First-principles data

Ba5Sb4 (100) [Cmce]/Xe (100) [Fm-3m] interface, coincidence cell 2 | r2SCAN+rVV10 with HSE06 band edges | valence offset (film less substrate) 3.98 eV | conduction offset (film less substrate) -2.28 eV
Os2Ca2Ge2C [C2/m] | r2SCAN | quadrupole coupling size (Ge) 48.1 MHz | highest NQR line (Ge) 7.77 MHz | field gradient Vzz (C) -4.27 ×10²¹ V/m² | field gradient's asymmetry (C) 0.35
Ga6Pt5Ca3 [Pmmn] | r2SCAN | states at the Fermi level 0.47 per eV per atom
Pb3Li14Rb2O14 [Immm], self-localized hole | r2SCAN | trapping energy 0.61 eV | level above valence band 1.68 eV | distortion energy 1.07 eV | hopping barrier 0.15 eV
Sn7Rh2Y3 [Cmmm], recoil-free γ-ray resonance absorption by tin-119 | r2SCAN | mean isomer shift against CaSnO3 or SnO2 1.99 mm/s
In4ScCu6LuO12 [P-31m], temperature: 300, grain: 50 | Boltzmann equation in PET-MAD, on a structure that the potential relaxed and DFT didn't | mean lattice thermal conductivity at 300 K by the Boltzmann equation in a learned potential 10.31 W/(m K) | lattice thermal conductivity in its best direction at 300 K by the Boltzmann equation in a learned potential 10.36 W/(m K) | lattice thermal conductivity in its worst direction at 300 K by the Boltzmann equation in a learned potential 10.19 W/(m K) | ratio of the best direction's lattice thermal conductivity to the worst's at 300 K by the Boltzmann equation in a learned potential 1.02 | mean lattice thermal conductivity with one isotope of each element at 300 K by the Boltzmann equation in a learned potential 10.46 W/(m K) | mean width of the phonons, as a share of their frequency, at 300 K by the Boltzmann equation in a learned potential 1.42 %
In2O3 (110) [Ia-3] covered by TaP (103) [I4_1md] | r2SCAN+rVV10 | shortest distance across 1.93 Å | interface dipole 0.672 eV
Zr2AuZn2 [C2/m] | r2SCAN | width of hyperbolic range 0.00 eV | mean interband ε2 from 800 to 2500 nm 44
CaTi5O11 [Pnma] | r2SCAN | distance to the next valence band 0.00 eV
SrBiUO2 [I4mm] | r2SCAN | states at Fermi level with spin-orbit coupling 0.47 per eV per atom
Ti8O15 [P1] | r2SCAN+U | mean Bader basin volume (Ti) 7.2 Å³ | mean Bader basin volume (O) 12.5 Å³
ordered Cs0.5Rb0.5GaBr4 [R-3] | r2SCAN+rVV10 | volume 36 Å³/atom
half-Heusler CdLiAs [F-43m] | HSE06 | calculated band gap 0.7 eV
Ru2ZrIn [P4/mmm] | r2SCAN | colour CIELAB (L*) 75 | colour CIELAB (a*) -2 | colour CIELAB (b*) 0.00 | colour CIELAB (C*) 2
C10H8Br4N2Pt [Pc] | r2SCAN+rVV10 | mean electron effective mass 7.20 m_e
CuGaTe2 (110) [I-42d] covered by TiS3 (001) [P2_1/m] | r2SCAN+rVV10 | work of separation 0.210 J/m² | shortest distance across 2.32 Å | interface dipole 0.188 eV